{"compound": "Mg2Ag6Zn", "space_group": "#136", "method": "r2SCAN meta-GGA", "ε″ (interband, 3 eV)": 7.1, "ε″ (interband, 5 eV)": 3.2}